Calculated properties

crystal & symmetry & theory & remark & result \\
\hline
RaLa$_{2}$Mn$_{2}$O$_{7}$ & I4/mmm, No. 139 & r²SCAN+U & - & total spin moment 8.00 μB per formula unit \\
SrCaMoO$_{5}$ & Pna2$_{1}$, No. 33 & r²SCAN & - & total magnetization 0.00 μB per formula unit \\
MoCd$_{4}$ & Im-3m, No. 229 & WC & another spin order may be lower & total magnetic moment per formula unit 2.12 μB \\
ZnIn$_{4}$Bi$_{2}$ & I4/mmm, No. 139 & r²SCAN & - & total magnetic moment 0.00 μB/formula unit \\
CdMnSe$_{2}$ & R3m, No. 160 & GGA-PBEsol & not the ground state & total spin moment per formula unit 5.0 μB \\
V9Mn4Ru11 & Cmmm & r²SCAN & - & magnetic moment 0.00 μB per formula unit \\
SmNiPdP$_{2}$ & I-4m2, No. 119 & r²SCAN & 4f moments left out & magnetic moment 0.00 μB/formula unit \\
Rb$_{2}$PtI$_{6}$ & I4/m, No. 87 & r²SCAN+rVV10 & - & magnetic moment 0.00 μB/formula unit \\
CrIr3 & Pm-3m & LAK & - & total spin moment 1.32 μB per formula unit \\
Sc$_{4}$CoZnAlGa & R3m, No. 160 & vdW-DF2 & another spin order may be lower & total magnetization 0.67 μB per formula unit \\
Hf$_{2}$Mn$_{3}$Ir & R-3m, No. 166 & PBEsol+SOC & not the ground state & magnetic moment 5.45 μB/formula unit \\
CuV$_{2}$O$_{6}$ & P-1, No. 2 & PBEsol+SOC & - & magnetic moment 1.00 μB per formula unit \\
AgSb$_{2}$Te$_{4}$ & R-3m, No. 166 & r²SCAN+rVV10 & - & net magnetic moment 0.00 μB/formula unit \\
MoWVSnS$_{8}$ & Cm, No. 8 & HSEsol & another spin order may be lower & magnetic moment 1.08 μB per formula unit \\
Ti$_{3}$ReAu$_{2}$ & P4/mmm, No. 123 & r²SCAN+rVV10 & another spin order may be lower & net magnetic moment 1.04 μB per formula unit \\
Pt$_{5}$NiAs & P4/mmm, No. 123 & HSE12s & - & magnetic moment per formula unit 0.00 μB \\
CdZnGe$_{2}$P$_{4}$ & P2$_{1}$2$_{1}$2, No. 18 & HSE & - & total magnetic moment per formula unit 0.00 μB \\
BiVSe$_{4}$ & P-6m2, No. 187 & PW91 & another spin order may be lower & total magnetic moment 0.97 μB/formula unit \\
LaMg$_{2}$Ag$_{2}$ & I4/mmm, No. 139 & r²SCAN & - & magnetic moment 0.00 μB/formula unit \\
ZrCu$_{4}$Ag & F-43m, No. 216 & GGA-PBEsol & - & total spin moment 0.00 μB per formula unit \\
NiTe$_{2}$ & Pnnm, No. 58 & r²SCAN & - & magnetic moment per formula unit 0.00 μB \\
Bi11GaF36 & C2 & r²SCAN0 & - & net moment per formula unit 0.00 μB \\
NaUVO$_{6}$ & P3, No. 143 & r²SCAN & - & total magnetic moment per formula unit 0.00 μB \\
MgYFe$_{4}$ & F-43m, No. 216 & HSE & - & magnetic moment 9.96 μB/formula unit \\
CsHgAs & P6$_{3}$/mmc, No. 194 & r²SCAN+rVV10 & - & total magnetic moment per formula unit 0.00 μB \\
Pb$_{3}$Sc$_{2}$Cr$_{2}$As$_{2}$O$_{5}$ & I4/mmm, No. 139 & r²SCAN & - & magnetic moment 0.00 μB/formula unit \\
Ti5Cu8Al3 & Pm-3m & r²SCAN & - & magnetic moment 2.55 μB per formula unit \\
FeVO4 & I4/mmm & r²SCAN+U & - & magnetic moment per formula unit 0.00 μB \\
TiVCu$_{2}$ & P4/nmm, No. 129 & r²SCAN & - & total magnetization 0.00 μB per formula unit \\
AlHf$_{2}$O$_{3}$ & P6$_{3}$/mmc, No. 194 & r²SCAN & - & magnetic moment 0.00 μB/formula unit \\
Na5TlCo2Hf2V6O24 & C2/c & r²SCAN+U & the magnetic order is undecided & total spin moment 6.0 μB per formula unit \\
PbMoF$_{6}$ & I4/m, No. 87 & GGA-PBEsol & another spin order may be lower & magnetic moment 2.0 μB/formula unit \\